Computed values

| crystal | symmetry | system | functional | longitudinal speed of sound in a polycrystal [km/s] | transverse speed of sound in a polycrystal [km/s] | elastic Debye temperature [K] | experiment |
|---|---|---|---|---|---|---|---|
| half-Heusler PtSnTi | F-43m, cubic | - | PET-OMAD-S (machine-learned potential) | 4.579 | 2.309 | 286.8 | - |
| PtCu3 | Pm-3m | at 4.5 GPa | PBEsol | 4.831 | 2.254 | 329.3 | - |
| rock-salt OSr | - | - | PBEsol+D3(BJ) | 6.049 | 3.575 | 463.2 | longitudinal speed of sound 5.674 km/s (rock salt, single crystal, 300 K, Hill average from single-crystal constants, ultrasonic pulse), transverse speed of sound 3.43 km/s (rock salt, single crystal, 300 K, Hill average from single-crystal constants, ultrasonic pulse), Debye temperature 438.1 K (rock salt, 298 K, from elastic constants, Hill average of single-crystal elastic constants, ultrasonic pulse) |